* NaAu3Co4O8 [Imm2]: HSE06 unit cell volume 348.7 Å³, number of atoms in the cell 32, volume per atom 10.90 Å³
* KIn2 [P6/mmm]: r2SCAN unit cell volume 95.49 Å³, number of atoms in the cell 3
* VGaCo2 [P4/mmm]: r2SCAN-L unit cell volume 47.37 Å³, number of formula units Z 1
* BN [P-6m2]: rVV10 unit cell volume 36.21 Å³, number of atoms in the cell 4, volume per atom 9.053 Å³
* SrCo3 [R-3m]: PET-OMat-S (machine-learned potential) unit cell volume (hexagonal axes, Z = 3) 225.8 Å³, volume per atom 18.82 Å³
* B2 TmAu: optB88-vdW unit cell volume 44.28 Å³, number of atoms in the cell 2, volume per atom 22.14 Å³
* Ca2ScBiO6 [Fm-3m]: HSE06 unit cell volume (Z = 4) 541.5 Å³
* rhombohedral KNbO3 [R3m]: PBEsol unit cell volume (hexagonal axes, 15 atoms) 192.5 Å³